tetragonal La3ScAl2O9 in P4/mmm, No. 123 was studied in PET-OMat-S (machine-learned potential), where its unit cell volume equals 178.7 Å³ and its number of atoms in the cell equals 15.
cubic In2Pb in Fm-3m, No. 225 was studied in vdW-DF-cx, where its cell volume (12 atoms) equals 393.0 Å³.
Within r2SCAN+rVV10, cubic CdAl6As4Se4 in F-43m, No. 216 is found to have a unit cell volume (60 atoms) of 1454 Å³.
Within GGA-PBEsol, tetragonal Mg2GeTe4 in I-42m, No. 121 is found to have a cell volume of 475.8 Å³ and a number of formula units Z of 2.
Within r²SCAN, rhombohedral Sr2Cu2Se in R-3m, No. 166 is found to have a cell volume V (hexagonal axes) of 383.7 Å³, a number of atoms in the cell of 15 and a volume per atom of 25.58 Å³.
tetragonal LaPdAs in I4_1md, No. 109 was studied in GGA-PBEsol, where its unit cell volume (12 atoms) equals 264.2 Å³.
Ta4Pt5 in I4/mmm was studied in GGA-PBEsol, where its unit cell volume equals 287.6 Å³ and its number of atoms in the cell equals 18.
Within GGA-PBE, rhombohedral Zn3In2 in R-3m, No. 166 is found to have a cell volume V (hexagonal axes) of 319.7 Å³ and a number of formula units Z of 3.
Within r2SCAN+D4, wurtzite InAs in P63mc is found to have a cell volume of 112.8 Å³ and a number of atoms in the cell of 4.
Within GGA-PBEsol, Mg2Sn2S3Se in Cm is found to have a unit-cell volume (16 atoms) of 344.0 Å³ and a volume per atom of 21.50 Å³.
monoclinic Sc3Pd2Al2Ga2 in Pm, No. 6 was studied in SevenNet-0 (machine-learned potential), where its unit cell volume (9 atoms) equals 161.9 Å³.
Within r²SCAN, monoclinic PrTb2ScFe8Si4C4 in C2/c, No. 15 is found to have a cell volume (Z = 4) of 1094 Å³.